La2ScRhPd2Sn3 in Amm2, orthorhombic
functional: DFT-r2SCAN
CIELAB lightness: 77
CIELAB a*: -1
CIELAB b*: 0.00
chroma C*: 1

Ti3MoPd2 in Cmmm
functional: DFT-r2SCAN
CIELAB lightness: 81
CIELAB a*: -4
CIELAB b*: 2
chroma C*: 4

strontium palladium gallium germanide Sr2Pd6GaGe in C2/m, monoclinic
functional: DFT-r2SCAN
CIELAB lightness: 76
CIELAB a*: 0.00
CIELAB b*: -4
chroma C*: 4

CaPd2B in P6222
functional: DFT-r2SCAN
CIELAB lightness: 79
CIELAB a*: 5
CIELAB b*: 12
chroma C*: 13

SrIrGe in P-6m2
functional: DFT-r2SCAN
CIELAB lightness: 77
CIELAB a*: -1
CIELAB b*: 1
chroma C*: 1

Ti2CoPt intermetallic in P4/mmm, tetragonal
functional: DFT-r2SCAN
CIELAB lightness: 76
CIELAB a*: 1
CIELAB b*: 2
chroma C*: 3

Y3PtTe in P21/m
functional: r²SCAN+rVV10
CIELAB lightness: 72
CIELAB a*: -4
CIELAB b*: 13
chroma C*: 13

mercury tantalum sulfide HgTaS2 in R-3m, rhombohedral
functional: r²SCAN+rVV10
CIELAB lightness: 70
CIELAB a*: 5
CIELAB b*: 8
chroma C*: 10

La3ZnAl2 in P4/mmm
functional: DFT-r2SCAN
CIELAB lightness: 82
CIELAB a*: -2
CIELAB b*: -5
chroma C*: 6

NbCo2Zn intermetallic in Fm-3m, cubic
functional: DFT-r2SCAN
CIELAB lightness: 79
CIELAB a*: 0.00
CIELAB b*: -2
chroma C*: 2

Cu3Ag4 intermetallic in I4mm, tetragonal
functional: DFT-r2SCAN
CIELAB lightness: 90
CIELAB a*: 4
CIELAB b*: 13
chroma C*: 14

Th2OsZn intermetallic in P21/m, monoclinic
functional: DFT-r2SCAN
CIELAB lightness: 79
CIELAB a*: 2
CIELAB b*: 1
chroma C*: 2